Q: What does PBEsol+DMFT give for a (100)-oriented film of As<sub>5</sub>Sc<sub>4</sub>Ti (thickness ≈ 8 Å, indexed as {310} in the underlying cubic cell)?
A: The Sommerfeld parameter γ is 9.38 mJ/(mol K²).

Q: What does PBEsol+DMFT give for AlC<sub>2</sub>Cr<sub>4</sub>In (P-6m2, no. 187)?
A: The Sommerfeld parameter γ is 19.928 mJ/(mol K²).

Q: What does PBEsol+DMFT give for Al<sub>4</sub>FeIr<sub>2</sub> (P4/mmm, no. 123)?
A: The Sommerfeld parameter γ is 7.224 mJ/(mol K²).

Q: What does PBEsol+DMFT give for Al<sub>2</sub>CCr<sub>4</sub>Si (P-6m2, no. 187)?
A: The Sommerfeld parameter γ is 38.784 mJ/(mol K²).

Q: What does PBEsol+DMFT give for Co<sub>3</sub>Ir<sub>3</sub>W<sub>2</sub> (P-6m2, no. 187) (biaxially strained by +1.5% in the (11-20) plane)?
A: The Sommerfeld parameter γ is 26.968 mJ/(mol K²).

Task: estimate the PBEsol+DMFT result for Co<sub>4</sub>NiRh<sub>3</sub> (P4mm, no. 99).
Answer: Sommerfeld parameter γ 93.20 mJ/(mol K²)

Q: What does PBEsol+DMFT give for MoSiZr (Pnma, no. 62)?
A: The Sommerfeld parameter γ is 3.960 mJ/(mol K²).

Q: What does PBEsol+DMFT give for Cr<sub>3</sub>Ge<sub>2</sub>Ta<sub>3</sub> (R32, no. 155)?
A: The Sommerfeld parameter γ is 13.672 mJ/(mol K²).

Q: What does PBEsol+DMFT give for Ag<sub>4</sub>In<sub>2</sub>ScTi<sub>5</sub> (I4/mmm, no. 139)?
A: The Sommerfeld parameter γ is 64.34 mJ/(mol K²).

Task: estimate the PBEsol+DMFT result for Au<sub>3</sub>Ni<sub>5</sub> (I-4m2, no. 119).
Answer: Sommerfeld parameter γ 107.84 mJ/(mol K²)

Q: What does PBEsol+DMFT give for AgCo<sub>4</sub>Ru<sub>5</sub> (P4/mmm, no. 123)?
A: The Sommerfeld parameter γ is 58.59 mJ/(mol K²).

Q: What does PBEsol+DMFT give for C<sub>4</sub>Cr<sub>3</sub>Nb (Pm-3m, no. 221) (biaxially strained by -1% in the (001) plane)?
A: The Sommerfeld parameter γ is 35.864 mJ/(mol K²).